First-principles data

At the r2SCAN+U level, tetragonal TiRuO4 (No. 88) shows a maximum altermagnetic spin splitting of 0.46 eV, an average altermagnetic spin splitting of 0.101 eV and an altermagnetic (AM) stabilisation energy ΔE = min(E_non-AM) − min(EAM) of 28.4 meV per magnetic atom. At the r2SCAN+U level, monoclinic NiFeHTeO6 (No. 4) shows a maximum altermagnetic spin splitting of 0.29 eV, an average altermagnetic spin splitting of 0.058 eV and an altermagnetic (AM) stabilisation energy ΔE = min(E_non-AM) − min(EAM) of 7.3 meV per magnetic atom. According to r2SCAN, tetragonal BaMn2BiAs (No. 107) has a maximum altermagnetic spin splitting of 0.42 eV, an average altermagnetic spin splitting of 0.108 eV and an altermagnetic (AM) stabilisation energy ΔE = min(E_non-AM) − min(EAM) of 13.3 meV per magnetic atom. According to r2SCAN, tetragonal FeInO2F2 (No. 109) has a maximum altermagnetic spin splitting of 0.29 eV, an average altermagnetic spin splitting of 0.072 eV and an altermagnetic (AM) stabilisation energy ΔE = min(E_non-AM) − min(EAM) of 50.4 meV per magnetic atom.